Q: What does r2SCAN+rVV10 give for SrAg2F4 [I4/mcm]?
A: The magnetic moment is 0.00 μB/formula unit.

Task: estimate the r2SCAN+U result for Sr8Ni8O23 [P63/mmc].
Answer: total magnetic moment 0.00 μB per formula unit

Task: estimate the r2SCAN result for NaLiI2 [Pmn21].
Answer: total spin moment 0.00 μB/formula unit

Q: What does r2SCAN give for La2YPd2 [P4/mbm]?
A: The total spin moment is 0.00 μB per formula unit.

Task: estimate the PBEsol result for NaMnAsO4 [I-4] (remark: another spin order may be lower).
Answer: magnetic moment 5.00 μB/formula unit

Task: estimate the mBEEF result for UCo2Si2 [Fmmm] (remark: another spin order may be lower).
Answer: net moment 0.8 μB/formula unit

Q: What does r2SCAN give for MgMnFeOsO6 [R3]?
A: The total magnetic moment per formula unit is 3.0 μB.

Task: estimate the HSE06 result for Fe5In [Cmmm] (remark: another spin order may be lower).
Answer: total magnetic moment per formula unit 14.49 μB

Q: What does r2SCAN+rVV10 give for KSc3O5 [Pnma]?
A: The magnetic moment is 0.00 μB per formula unit.

Q: What does PBE give for cinnabar mercury telluride [P3_121]?
A: The net magnetic moment is 0.00 μB/formula unit.

Q: What does PBE give for Ni2MoGa [I4/mmm]?
A: The magnetic moment is 0.00 μB/formula unit.

Q: What does LDA (VWN) give for NbMoCo6 [P-6m2]?
A: The total magnetic moment per formula unit is 0.00 μB.